| compound | space group | theory | unit-cell volume (6 atoms) [Å³] |
|---|---|---|---|
| WSSe | P-6m2 | PBE+D3(BJ) | 111.5 |